Calculations on YPtIn4 (space group Cmcm) with DFT-r2SCAN yield a bulk modulus B of 83 GPa.